## rhombohedral CdN2Zr in R-3m
MACE-MPA-0 (machine-learned potential) results
unit-cell volume (hexagonal axes): 159.2 Å³
number of atoms in the cell: 12

## Ag2TiN2 in P-3m1
HISS results
unit-cell volume: 61.84 Å³
number of atoms in the cell: 5
volume per atom: 12.37 Å³

## hexagonal B2Co3Y in P6/mmm
DFT (LDA) results
unit-cell volume: 61.90 Å³
number of formula units Z: 1

## cubic PtS4Zn3 in Pm-3m
DFT-r2SCAN results
unit-cell volume: 128.2 Å³
number of atoms in the cell: 8

## orthorhombic BaCu2O4Sr in Amm2
MACE-MPA-0 (machine-learned potential) results
unit-cell volume: 255.4 Å³
number of atoms in the cell: 16

## orthorhombic ClCsHg2S2 in Pmmn
r2SCAN+rVV10 results
unit-cell volume (12 atoms): 369.7 Å³

## α-niobium(IV) oxide
MACE-MPA-0 (a learned potential that was trained on PBE), at its own relaxed structure and not DFT's results
unit-cell volume (96 atoms): 1174 Å³
volume per atom: 12.23 Å³

## tetragonal Ac4Br3ClO4 in I4mm
DFT-PBEsol results
unit-cell volume: 530.6 Å³
number of formula units Z: 2

## FeNb4S8 in P63/mmc
DFT-r2SCAN results
unit-cell volume: 472.2 Å³
number of atoms in the cell: 26

## monoclinic silver aluminium oxide in C2/m
DFT-PBEsol results
unit-cell volume (Z = 2): 83.05 Å³

## NbWSe4 in Pm
GFN1-xTB (tight binding) results
unit-cell volume (6 atoms): 107.3 Å³
volume per atom: 17.88 Å³

## tetragonal Mn4PdTe4 in I-42m
r2SCAN+rVV10 results
unit-cell volume: 461.3 Å³
number of atoms in the cell: 18

## AuCu5 in P4/mmm
PET-MAD-S 1.6 (machine-learned potential) results
unit-cell volume (Z = 1): 75.42 Å³

## cubic Ba3BiCl3 in Pm-3m
r2SCAN+rVV10 results
unit-cell volume: 294.5 Å³
number of atoms in the cell: 7

## tetragonal AsInPt5 in P4/mmm
PET-OMat-S (machine-learned potential) results
unit-cell volume (Z = 1): 117.8 Å³

## AlBN2 in P3m1
DFT-r2SCAN results
unit-cell volume: 130.5 Å³
number of formula units Z: 4

## trigonal AsBGaN in P3m1
PET-OMat-S (machine-learned potential) results
unit-cell volume: 52.70 Å³
number of formula units Z: 1
volume per atom: 13.17 Å³

## tetragonal In5Ni in I4/mcm
MACE-MPA-0 (machine-learned potential) results
unit-cell volume (Z = 4): 548.7 Å³

## orthorhombic CGe3Si4 in Amm2
GFN1-xTB (tight binding) results
unit-cell volume (Z = 2): 323.0 Å³

## tetragonal Hf2LaMg3 in P4/mmm
DFT-r2SCAN results
unit-cell volume (Z = 1): 143.8 Å³
volume per atom: 23.97 Å³

## rhombohedral H6IrLi2Tl in R3m
DFT-r2SCAN results
unit-cell volume (hexagonal axes): 317.1 Å³
number of atoms in the cell: 30

## tetragonal Fe2PdS4 in P4_122
r2SCAN+rVV10 results
unit-cell volume (Z = 4): 482.7 Å³

## Ti4Ni4GeSi3 in Pm
PET-OMat-S (machine-learned potential) results
unit-cell volume: 160.6 Å³
number of formula units Z: 1

## tetragonal Fe4MnN5 in I-4m2
DFT-PBEsol results
unit-cell volume (Z = 2): 182.8 Å³